{"formula": "Bi₂Na", "sg": "No. 227", "xc": "MACE-MPA-0 (machine-learned potential)", "G_Hill [GPa]": 7.14, "E_VRH [GPa]": 19.88, "C11 [GPa]": 36.17, "C12 [GPa]": 27.82, "C44 [GPa]": 10.24, "Poisson's ratio from the Hill-averaged bulk and shear moduli": 0.392}
{"formula": "CdV2Se4", "sg": "C2/m", "xc": "PET-OMat-S (machine-learned potential)", "G_Hill [GPa]": 18.47, "E_VRH [GPa]": 49.43, "Poisson's ratio from the Hill-averaged bulk and shear moduli": 0.338, "polycrystalline P-wave velocity [km s⁻¹]": 3.521, "S-wave velocity of the polycrystalline material [km s⁻¹]": 1.740, "θ_D^el [K]": 212.1}
{"formula": "HfN₂Y", "sg": "No. 166", "xc": "PET-OMAD-S (machine-learned potential)", "G_Hill [GPa]": 149.8, "E_VRH [GPa]": 360.1, "C11 [GPa]": 397.3, "C12 [GPa]": 95.88, "C13 [GPa]": 119.8, "C33 [GPa]": 349.8}
{"formula": "CoFe₁₄Mn", "sg": "No. 139", "xc": "MACE-MPA-0 (machine-learned potential)", "G_Hill [GPa]": 92.14, "E_VRH [GPa]": 236.6, "C11 [GPa]": 259.1, "C12 [GPa]": 144.4, "C13 [GPa]": 143.3, "C33 [GPa]": 262.8}
{"formula": "As₅Ga₆Sb", "sg": "No. 156", "xc": "PBEsol", "G_Hill [GPa]": 38.52, "E_VRH [GPa]": 96.47, "C11 [GPa]": 121.3, "C12 [GPa]": 41.08, "C13 [GPa]": 31.50, "C33 [GPa]": 132.9}
{"formula": "BaO₆RuScSr", "sg": "No. 216", "xc": "r2SCAN", "remark": "not the ground state", "G_Hill [GPa]": 97.73, "E_VRH [GPa]": 244.7, "C11 [GPa]": 313.9, "C12 [GPa]": 89.93, "C44 [GPa]": 89.23, "largest local magnetic moment (spin contribution) [μB]": 1.749}
{"formula": "CaFe₂S₄", "sg": "No. 87", "xc": "PBEsol", "G_Hill [GPa]": 14.47, "E_VRH [GPa]": 37.30, "largest local magnetic moment (spin contribution) [μB]": 2.197, "Poisson's ratio from the Hill-averaged bulk and shear moduli": 0.289, "polycrystalline P-wave velocity [km s⁻¹]": 3.723, "S-wave velocity of the polycrystalline material [km s⁻¹]": 2.028}
{"formula": "HfLi₂Na₂O₄", "sg": "No. 12", "xc": "PET-OMat-S (machine-learned potential)", "G_Hill [GPa]": 50.07, "E_VRH [GPa]": 121.9, "Poisson's ratio from the Hill-averaged bulk and shear moduli": 0.218, "polycrystalline P-wave velocity [km s⁻¹]": 5.511, "S-wave velocity of the polycrystalline material [km s⁻¹]": 3.311, "θ_D^el [K]": 473.4}
{"formula": "Ca₂Ga₄Li₃Ni", "sg": "No. 115", "xc": "MACE-MPA-0 (machine-learned potential)", "G_Hill [GPa]": 14.90, "E_VRH [GPa]": 39.42, "C11 [GPa]": 64.08, "C12 [GPa]": 14.28, "C13 [GPa]": 31.29, "C33 [GPa]": 51.97}
{"formula": "ClCuO₂Sr₂", "sg": "No. 166", "xc": "PBEsol", "G_Hill [GPa]": 19.91, "E_VRH [GPa]": 53.37, "C11 [GPa]": 88.86, "C12 [GPa]": 46.58, "C13 [GPa]": 36.80}
{"formula": "Li5InO4", "sg": "P2/m", "xc": "SevenNet-l3i5 (machine-learned potential)", "G_Hill [GPa]": 53.18, "E_VRH [GPa]": 134.1, "Poisson's ratio from the Hill-averaged bulk and shear moduli": 0.261, "polycrystalline P-wave velocity [km s⁻¹]": 6.647, "S-wave velocity of the polycrystalline material [km s⁻¹]": 3.783, "θ_D^el [K]": 590.2}
{"formula": "ordered HgS₀.₅Se₀.₅", "sg": "No. 156", "xc": "Stillinger-Weber (force field)", "G_Hill [GPa]": 21.30, "E_VRH [GPa]": 57.09, "C11 [GPa]": 89.76, "C12 [GPa]": 46.86, "C13 [GPa]": 42.13, "C33 [GPa]": 93.57}
{"formula": "Cd2HgSSe2", "sg": "P1", "xc": "MACE-MPA-0 (machine-learned potential)", "G_Hill [GPa]": 13.16, "E_VRH [GPa]": 35.71, "frequency of the highest optical mode at Γ in the computed cell [cm^-1]": 246.2, "formation energy referenced to the Cc phases of Cd₃SSe₂ and Hg₃SSe₂ [meV/atom]": -0.045, "Poisson's ratio from the Hill-averaged bulk and shear moduli": 0.357, "polycrystalline P-wave velocity [km s⁻¹]": 3.181}
{"formula": "La₂Ni₂Sn", "sg": "No. 71", "xc": "PET-OMat-S (machine-learned potential)", "G_Hill [GPa]": 18.29, "E_VRH [GPa]": 50.47, "Poisson's ratio from the Hill-averaged bulk and shear moduli": 0.379, "polycrystalline P-wave velocity [km s⁻¹]": 3.524, "S-wave velocity of the polycrystalline material [km s⁻¹]": 1.553, "θ_D^el [K]": 184.9}
{"formula": "ordered Sr₂.₅Ca₀.₅Li₂", "sg": "No. 123", "xc": "PET-OMat-S (machine-learned potential)", "G_Hill [GPa]": 6.20, "E_VRH [GPa]": 15.95, "C11 [GPa]": 19.48, "C12 [GPa]": 7.69, "C13 [GPa]": 10.33, "C33 [GPa]": 15.93}
{"formula": "Cr₉Hf₂Sc", "sg": "No. 166", "xc": "MACE-MPA-0 (machine-learned potential)", "G_Hill [GPa]": 71.44, "E_VRH [GPa]": 191.0, "C11 [GPa]": 300.2, "C12 [GPa]": 138.7, "C13 [GPa]": 147.1, "C33 [GPa]": 293.4}